DFT results

When orthorhombic Sr2PtO4 (Cmmm) is calculated with LDA (remark: doubtful), the relative permittivity ε_r (electronic contribution, averaged over directions) is 4.370 and the long-wavelength index of refraction (isotropic average) is 2.090.
When tetragonal Na2LiPO4 (I-42m) is calculated with r2SCAN+D3(BJ)-ATM, the relative permittivity ε_r (electronic contribution, averaged over directions) is 2.266, the long-wavelength index of refraction (isotropic average) is 1.505 and the extraordinary minus ordinary refractive index is -0.007.
We ran AK13 on rhombohedral CdCN2 (R-3m) (applied [11-20]–[1-100] shear of +3.6%) and found that its relative permittivity ε_r (electronic contribution, averaged over directions) is 3.888 and its long-wavelength index of refraction (isotropic average) is 1.972.
We ran GGA-PBEsol on cubic KTaO3 (uniaxial strain ε = -2.4% along [001]) and found that its relative permittivity ε_r (electronic contribution, averaged over directions) is 5.425, its long-wavelength index of refraction (isotropic average) is 2.329 and its extraordinary minus ordinary refractive index is -0.018. Experiment gives unstrained KTaO3 (Pm-3m) an electronic permittivity of 4.592. Experiment gives unstrained KTaO3 (cubic perovskite, Pm-3m) a refractive index of 2.24 (at 633 nm, 298 K).
When tetragonal AgCuSc2S4 (I-42m) is calculated with SOGGA11, the relative permittivity ε_r (electronic contribution, averaged over directions) is 7.704 and the long-wavelength index of refraction (isotropic average) is 2.776.
We ran LDA on Cd2SnSiP4 (I-4) (remark: doubtful) and found that its relative permittivity ε_r (electronic contribution, averaged over directions) is 12.16 and its long-wavelength index of refraction (isotropic average) is 3.487.
We ran r2SCAN+D3(BJ)-ATM on Na2ThBrCl5 (Cm) and found that its relative permittivity ε_r (electronic contribution, averaged over directions) is 2.676 and its long-wavelength index of refraction (isotropic average) is 1.636.
When monoclinic Cs4AuCuAs2 (C2/m) is calculated with EV93, the relative permittivity ε_r (electronic contribution, averaged over directions) is 6.451 and the long-wavelength index of refraction (isotropic average) is 2.540.